Simulation summary

According to r²SCAN+rVV10, orthorhombic AgSbSCl2 [Cmcm] has a unit cell volume (Z = 4) of 468.2 Å³.
According to DFT-r2SCAN, tetragonal GaNi3 [I4/mmm] has a volume of the unit cell (8 atoms) of 88.62 Å³.
According to DFT-r2SCAN, hexagonal Sn3Pt2La3 [P-62m] has a cell volume of 212.2 Å³, a number of atoms in the cell of 8 and a volume per atom of 26.53 Å³.
At the DFT-r2SCAN level, monoclinic Pd5Sb2Se2 [C2/m] shows a unit cell volume of 360.5 Å³, a number of formula units Z of 2 and a volume per atom of 20.03 Å³.
According to r²SCAN+D3(BJ), tetragonal Cd2Cs3Cl7 [I4/mmm] has a unit cell volume of 749.4 Å³ and a number of formula units Z of 2.
According to DFT-PBE, rhombohedral Al2CTe [R3m] has a volume of the unit cell (hexagonal axes) of 235.7 Å³, a number of formula units Z of 3 and a volume per atom of 19.64 Å³.
According to DFT-r2SCAN, orthorhombic Al2SnO4 [Cmcm] has a cell volume V of 295.4 Å³ and a number of formula units Z of 4.
According to DFT-PBEsol, orthorhombic LaSi5 [Immm] has a volume of the unit cell of 216.0 Å³ and a number of atoms in the cell of 12.
According to r²SCAN+rVV10, rhombohedral In2TeSe [R3m] has a unit cell volume (hexagonal axes) of 392.1 Å³ and a number of formula units Z of 3.
At the DFT-HSE06 level, cubic AgPd7 [Fm-3m] shows a unit cell volume of 487.4 Å³ and a number of atoms in the cell of 32.
According to DFT-PBEsol, monoclinic BiSb3Se2Te4 [Cm] has a volume of the conventional unit cell of 610.8 Å³ and a number of atoms in the cell of 20.
At the PET-OMat-S (machine-learned potential) level, monoclinic AuCu2Ni8 [C2/m] shows a unit-cell volume (Z = 2) of 255.2 Å³.
According to DFT-PBEsol, cubic Np4S3O [Pm-3m] has a cell volume (Z = 1) of 147.4 Å³.
At the DFT-r2SCAN level, monoclinic ZnLiBS3 [Cc] shows a unit cell volume of 434.6 Å³ and a number of atoms in the cell of 24.
According to r²SCAN+rVV10, trigonal SnPbGeTe3 [P3m1] has a unit cell volume of 184.9 Å³ and a number of atoms in the cell of 6.
According to PET-OMAD-S (machine-learned potential), monoclinic NiPtGeSi [Pm] has a unit-cell volume (Z = 2) of 111.7 Å³.
At the SevenNet-0 (machine-learned potential) level, BiSc2InN4 [P4/mmm] shows a unit cell volume of 106.1 Å³ and a number of formula units Z of 1.
According to DFT-r2SCAN, xenotime-type lutetium phosphate has a conventional cell volume (Z = 4) of 275.0 Å³ and a volume per atom of 11.46 Å³.
According to DFT-PBEsol, tetragonal Ir2TaMg [I4/mmm] has a volume of the unit cell (8 atoms) of 121.7 Å³.
At the RPBE level, hcp Li [P63/mmc] shows a volume of the conventional unit cell (2 atoms) of 42.19 Å³.
At the DFT-HSE06 level, tetragonal Ni2KTe2 [I4/mmm] (remark: doubtful: it relaxed to a cell whose proportions differ from the given one's by over 8%) shows a unit cell volume (10 atoms) of 238.2 Å³.
At the SevenNet-0+D3(BJ) (machine-learned potential) level, trigonal Zn4S2SeTe [P3m1] shows a volume of the unit cell (8 atoms) of 179.1 Å³ and a volume per atom of 22.39 Å³.
According to r²SCAN+rVV10, monoclinic Al2Ge5O13 [C2/c] has a unit cell volume of 722.4 Å³ and a number of formula units Z of 4.
At the optB86b-vdW level, beta-magnesium molybdate shows a conventional cell volume (48 atoms) of 650.4 Å³.